Calculated properties

Measurements on TlSCN (Pbcm) find a density of 4.956 g/cm³ (293 K). TlSCN in Pbcm was studied in DFT (r2SCAN), where its shear modulus equals 8.8 GPa, its Young's modulus equals 23.3 GPa, its Poisson ratio equals 0.32, its density equals 5.02 g/cm³, its hydrostatic bulk modulus equals 20.2 GPa and its universal anisotropy index equals 0.31.
Mn6Si2B in P-62m was studied in r²SCAN+DMFT at 600 K with a fixed double counting, where its magnetic ions' share of the states at the poorer edge of the gap by DMFT, taken as 0 if there is no gap or a wide band sets it equals 0.00 %.
Ta2CoAl3 in R-3m ([11-20] axis strained uniaxially by -0.5%) was studied in DFT (r2SCAN), where its density of states within about 0.2 eV of the Fermi level equals 0.743 states/eV per atom, its energy relative to the unstrained cell equals 0.331 meV/atom and its uniaxial stress, positive in tension equals -1.487 GPa.
The (010) surface plane of mullite-type YMn2O5 (terminated by 2 O, with Y beneath) was studied in r²SCAN+U, where its calculated gap at face equals 0.58 eV.
Within Meep, on r²SCAN+rVV10, Tl5Bi in C2/m is found to have a wire-grid extinction ratio at 248 nm of 16.8 dB and a wire-grid transmittance at 248 nm of 46 %.
Within DFT-PBE, L12 ZrRh3 in Pm-3m is found to have a formation energy of -0.69 eV per atom.
Within DFT (r2SCAN), the (01-12) surface plane of RbZr2S3 in P-3m1 is found to have a work function of 2.51 eV.
Within the study of a defect (r²SCAN, against HSE06's band edges), Sb on Hf's site in Ba4HfO6 in R-3c is found to have a defect's formation energy in mid-gap, under the growth that favours it of -0.79 eV.
Within r²SCAN with HSE06 band edges, Sb_{Al} in BaAl2Sb2O7 in R32 (in the growth environment that most promotes this defect) (remark: further charges may be stable) is found to have a formation energy with Fermi level in mid gap of 1.14 eV.
Ga5N2PAs2 in R3m was studied in PET-MAD-S 1.6 (machine-learned potential), where its lowest optical phonon at the zone centre (negative if imaginary) equals 53.26 cm⁻¹.
the ZrNi/Ga2AsSb(001) metal-semiconductor junction was studied in DFT (r2SCAN), where its interface energy equals -0.06 J/m².
NiMoO4 in Cmcm was studied in r²SCAN+U, where its distance to the next valence band of its spin equals 0.04 eV.
Within r²SCAN+rVV10, amorphous C44Si36H20 at 2.317 g/cm³ (remark: a learned potential made the glass) is found to have a Cahill-Pohl minimum thermal conductivity at 300 K of 1.6 W/(m K), a Cahill-Pohl minimum thermal conductivity at high temperature of 2.3 W/(m K), a longitudinal speed of sound of 9.29 km/s and a transverse speed of sound of 5.88 km/s.
Within r²SCAN with HSE06 band edges, O_{P} in ordered Cd0.5Zn0.5GeP2 in I-4 is found to have an emission width at 300 K (hole capture at charge -1) of 0.29 eV.
Within BEEF-vdW, the (110) surface plane of ordered In0.5Ga0.5Bi in I-42d (9.2 Å thick film) is found to have a surface electron affinity of 4.11 eV.
Within DFT (r2SCAN), the (10-1) surface plane of Sc6Se5S in C2/m (Sc-terminated, with Sc4Se5S beneath) is found to have a surface energy of 0.60 J/m².
Within DFT (r2SCAN), Ca4CuZn3 in Pmm2 is found to have an electrons per atom (filled shells, Cu 3d) of 9.9, a band centre from the Fermi level (filled shells, Cu 3d) of -3.04 eV, an electrons per atom (filled shells, Zn 3d) of 10 and a band centre from the Fermi level (filled shells, Zn 3d) of -7.38 eV.
Sc8IrGa2 in C2/m was studied in DFT (r2SCAN), where its log moment slope with log volume equals 0.61 and its hydrostatic bulk modulus equals 76.5 GPa.
Within DFT (r2SCAN), LaZr5Al4 in P4/mmm is found to have a formation energy of -0.33 eV per atom.
Within hybrid DFT (HSE06), a vacancy of La next to interstitial H in hexagonal La2O3 in P-3m1 is found to have a binding energy (positive if they attract) (v_La(-3) + H_i(+1) → v_La–H_i(-2)) of 1.38 eV and a binding energy (positive if they attract) (v_La(-3) + H_i(-1) → v_La–H_i(-4)) of -0.17 eV.
Within r²SCAN+U, TlW(PO4)2 in P-1 is found to have a site moments (W) of 0.46 μB.
Within DFT (r2SCAN), Ho5Re2O12 in C2/m (remark: 4f levels left out) is found to have an energy above hull of 0.0 meV/atom, a density of 9.44 g/cm³, a net moment without 4f moments of 1 μB per formula unit and a formation energy with spin-orbit coupling of -3.212 eV/atom.
Within LAK, ordered PbSe0.75Te0.25 in Cmmm is found to have a calculated band gap of 1.00 eV.
Within DFT (r2SCAN), AgGe2As3 in Cc (temperature: 600 K) (remark: metallic, and in good metals electrons carry most of the heat; the lattice part leaves out scattering by electrons, so may be too high) is found to have a lattice thermal conductivity within one 100 nm grain (a) of 1.3 W/(m K), a lattice thermal conductivity within one 100 nm grain (b) of 1.1 W/(m K) and a lattice thermal conductivity within one 100 nm grain (c) of 1.3 W/(m K).
a-In0.4Ga0.26Sn0.23Zn0.11Ox was studied in DFT (r2SCAN) (remark: a learned potential made the glass), where its static dielectric constant equals 14.902.
Within r²SCAN+U, CrV2O4 in I41/a is found to have a Curie temperature of 134 K, a mean field temperature of 197 K, a Curie Weiss temperature of 108 K, a magnon bandwidth of 101 meV, a spin wave stiffness of 54 meV Å² and an exchange stiffness of 2.3 pJ/m.
Within DFT (r2SCAN), Hf4Sn2CN in P-3m1 is found to have a mean Bader charge (Hf) of 1.57 e, a mean Bader charge (Sn) of -1.01 e, a mean Bader charge (C) of -2.26 e and a mean Bader charge (N) of -2.02 e.
Within DFT (r2SCAN), ZrMn2BC in Cmcm is found to have an absorption of a small sphere in water (400 to 700 nm) of 13 μm²/μm³ and an absorption of a small sphere in water (700 to 1350 nm) of 4.3 μm²/μm³.
Al_{Mg} in Li4Ca2MgSi2N6 in C2/m (in the growth environment that most promotes this defect) was studied in r²SCAN with HSE06 band edges, where its formation energy with Fermi level at valence band top (charge +1) equals -1.00 eV.
CeMoO4Br in Pc was studied in r²SCAN+U, where its elastic constant (C46) equals 0.1 GPa.
Within hybrid DFT (HSE06), ordered LiIn0.5Al0.5Te2 in Pc is found to have a calculated band gap of 2.51 eV.
The (10-10) surface plane of langasite-type La3Ga5SnO14 (O-terminated, with GaO beneath, from the bulk band edges) was studied in DFT (r2SCAN), where its surface electron affinity equals 2.89 eV.